Computed values

Calculations on ordered In0.75Ga0.25Bi [P-43m] with r²SCAN+rVV10 yield a cell volume per atom of 32.3 Å3/atom.
Calculations on Y3RuGa3Si2 [P-62m] with r2SCAN yield a Re(ε) at 633 nm of 11 and an imaginary part of the dielectric constant at a wavelength of 633 nm of 18.
With r2SCAN, we obtain for Hf2Pd2Cu2InAl [P-4m2] a cell volume per atom of 16.2 Å3/atom.
Calculations on HfZrPdAu [P4mm] with r2SCAN yield an imaginary dielectric function ε2 (interband only) at 3 eV of 17 and an imaginary dielectric function ε2 (interband only) at 5 eV of 10.